Calculated properties

| Formula | Space group | Method | Remark | Magnetic moment [μB per formula unit] |
|---|---|---|---|---|
| RbFe2F7 | Cmmm, #65 | PBE+U | - | 0.00 |
| FeCo4Pt | P6/mmm | HISS | doubtful: the run may have ended in a false, metastable or unconverged electronic or spin state | 11.06 |